Computed values

We ran r2SCAN+rVV10 on PbTiOF4 (Pbcm) and found that its E_hull is 0.0 meV atom⁻¹, its E_coh is 5.27 eV per atom, its theoretical density is 6.31 g/cm3 and its formation energy with SOC is -3.155 eV per atom.

We ran r2SCAN+U+rVV10 on Ni2CoBr6 (C2/m) and found that its E_hull is 1 meV atom⁻¹ and its theoretical density is 5.04 g/cm3.